First-principles data

Task: estimate the r2SCAN result for monoclinic Al2Ge2O7 (space group C2/c, #15).
Answer: density 4.09 g/cm^3, E_hull (compound itself excluded from the hull) 33 meV/atom and E_coh 5.61 eV atom⁻¹

Task: estimate the r2SCAN with spin–orbit coupling result for holes in monoclinic Sr3CaSn4O12 (space group Pm, #6).
Answer: thermopower at 900 K for a doping level of 1e+18 cm⁻³ 819 μV K⁻¹, thermopower at 900 K for a doping level of 1e+19 cm⁻³ 621 μV K⁻¹, thermopower at 900 K for a doping level of 1e+20 cm⁻³ 423 μV K⁻¹ and thermopower at 900 K for a doping level of 1e+21 cm⁻³ 228 μV K⁻¹

Q: What does r2SCAN+rVV10 shifted to the HSE06 gap give for monoclinic ZrGeF6 (space group P2/c, #13)?
A: The refractive index nb at 589 nm is 1.68, the refractive index n at 8° from [100] (λ = 589 nm) is 1.70 and the refractive index (589 nm, nearly ⊥ ab plane) is 1.74.

Task: estimate the r2SCAN result for cubic WIr7 (space group Fm-3m, #225) (remark: metallic, and in good metals electrons carry most of the heat).
Answer: electronic thermal conductivity from the Wiedemann–Franz law at 300 K 100 W/mK, bulk-to-shear modulus ratio 1.55, P-wave velocity VP 5.63 km/s, transverse wave speed cT 3.31 km/s, average speed of sound 3.67 km/s, Debye characteristic temperature 450 K and minimum lattice contribution to the thermal conductivity 1.2 W/mK

Task: estimate the r2SCAN result for monoclinic BaBr2·2H2O (space group C2/c, #15).
Answer: electron occupation of the 5p subshell per barium atom 6.0, DOS-weighted average of E − E_VBM over occupied Ba 5p states -10.94 eV, electron occupation of the 2p subshell per oxygen atom 5.1, DOS-weighted average of E − E_VBM over occupied O 2p states -4.50 eV, electron occupation of the 1s subshell per hydrogen atom 0.4 and DOS-weighted average of E − E_VBM over occupied H 1s states -7.12 eV

Task: estimate the r2SCAN result for rhombohedral ScTaC (space group R-3m, #166) (remark: the magnetic order is undecided).
Answer: net magnetization 0.1 μB/atom

Task: estimate the r2SCAN result for triclinic Sr4PdTi3O12 (space group P-1, #2).
Answer: Froehlich coupling parameter of the electron polaron 1.46, binding energy of the electron polaron 110 meV, electron polaron mass 0.54 m0 and mean energy of the longitudinal polar phonons 74 meV

Q: What does PBEsol give for the (001) face of orthorhombic HfCrP (space group Pnma, #62) (7.5 Å film)?
A: The DOS near EF (about ±0.2 eV) is 0.754 states/eV per atom and the largest single-site spin moment (m_max) is 0.000 Bohr magnetons.

Q: What does r2SCAN+U give for monoclinic Sr7Cu16CdO24 (space group P2/m, #10)?
A: The net magnetization is 0.0 μB/atom.

Q: What does r2SCAN give for tetragonal Sc2Ga2Sn (space group P4/mbm, #127)?
A: The interband contribution to ε2 at 0.5 eV is 75, the interband contribution to ε2 at 0.75 eV is 51, the interband contribution to ε2 at 1 eV is 31, the interband contribution to ε2 at 1.25 eV is 41, the interband contribution to ε2 at 1.5 eV is 28 and the interband contribution to ε2 at 2 eV is 26.

Task: estimate the r2SCAN result for trigonal V3CrGa2C2 (space group P3m1, #156).
Answer: principal EFG component Vzz at the Cr site 0.84 ×10²¹ V/m², quadrupole asymmetry parameter for chromium 0.73, size of the Cr NMR quadrupolar coupling CQ 3.04 MHz and highest pure quadrupole resonance frequency of chromium 1.65 MHz

Q: What does r2SCAN with HSE06 band edges give for interstitial H in BeSnAsP (space group I212121) (in the growth that favours it most)?
A: The E_f(q = +1, EF = E_VBM) is 1.10 eV, the E_f(q = 0, EF = E_VBM) is 2.27 eV and the E_f(q = -1, EF = E_VBM) is 2.92 eV.

Q: What does r2SCAN shifted to the HSE06 gap give for orthorhombic CaSnO3 (space group Imma, #74)?
A: The energy at which direct absorption first reaches 1 per micrometre is 4.20 eV, the computed excess of the optical onset over the energy gap is 0.23 eV, the energy at which direct absorption first reaches 10 per micrometre is 4.91 eV, the absorption coefficient at 589 nm from direct transitions is 0.00 per μm and the limiting efficiency of a 0.5-micrometre-thick solar cell based on the direct absorption spectrum is 0.0 %.

Q: What does r2SCAN give for SrHg2F8 (space group I422)?
A: The formation energy from the elements is -2.1 eV atom⁻¹.

Q: What does r2SCAN give for a neutral O vacancy in LaNbO4 (space group I41/a) (O-rich)?
A: The formation energy is 6.3 eV.

Q: What does r2SCAN give for monoclinic Ta2O5 (space group Cm, #8) (at 300 K)?
A: The a-axis lattice thermal conductivity of a single 100 nm grain is 2.1 W/mK, the κL ∥ b (within one 100 nm grain) is 1.6 W/mK and the κL along c in a single 100 nm grain is 2.7 W/mK.

Q: What does r2SCAN+rVV10 give for the (01-18) face of rhombohedral Sb2TeSe2 (space group R-3m, #166) (terminated by Se over Sb)?
A: The E − E_VBM of occupied surface states is 0.10 eV and the isotropic surface stress f (tensile positive) is 0.2 N/m.

Q: What does r2SCAN+rVV10 give for monoclinic C14H15N3 (space group Cc, #9)?
A: The electron occupation of the 2p subshell per carbon atom is 2.8, the DOS-weighted average of E − E_VBM over occupied C 2p states is -5.00 eV, the electron occupation of the 1s subshell per hydrogen atom is 0.7, the DOS-weighted average of E − E_VBM over occupied H 1s states is -6.03 eV, the electron occupation of the 2p subshell per nitrogen atom is 3.7 and the DOS-weighted average of E − E_VBM over occupied N 2p states is -4.90 eV.

Q: What does HSE12s give for Co4GaAlSn2 (space group Pmmm) (remark: doubtful)?
A: The lowest Γ-point phonon frequency excluding acoustic modes (imaginary reported as negative) is -94.10 1/cm.

Task: estimate the r2SCAN with spin–orbit coupling result for NaBaAgH4 (space group P3m1).
Answer: valence-band spin splitting Δv 23 meV, spin-splitting energy ΔE (CB) 0.00 meV and spin-splitting parameter α of the conduction band 0.10 eV Å

Task: estimate the r2SCAN+rVV10 result for tetragonal Cd2SnSiAs4 (space group I-4, #82) (at 600 K).
Answer: frequency at 50% cumulative lattice thermal conductivity for 100 nm grains 40 1/cm and frequency at 90% cumulative lattice thermal conductivity for 100 nm grains 102 1/cm

Q: What does r2SCAN+rVV10 give for orthorhombic GeTaTe4 (space group Cmc21, #36)?
A: The plasma frequency ωp is 2.10 eV, the Fermi-surface rms average of vF is 3.04 ×10⁵ m/s, the ρ0 × λ is 37.4 ×10⁻¹⁶ Ω m², the ωp,min is 1.59 eV, the maximum plasma frequency is 2.57 eV and the product of bulk resistivity and mean free path (ρ0λ) along the optimal axis is 27.1 ×10⁻¹⁶ Ω m².

Task: estimate the r2SCAN result for BiRhO3 (space group R3c) (at 600 K).
Answer: κph ∥ a 4.6 W/mK, phonon thermal conductivity along b 4.6 W/mK and lattice thermal conductivity κl in the c direction 4.8 W/mK

Task: estimate the r2SCAN+rVV10 result for trigonal CsBiMgI6 (space group P312, #149).
Answer: energy above hull (E_hull) 57 meV/atom, E_coh 2.54 eV atom⁻¹, density 4.30 g/cm^3 and formation energy with SOC -0.955 eV atom⁻¹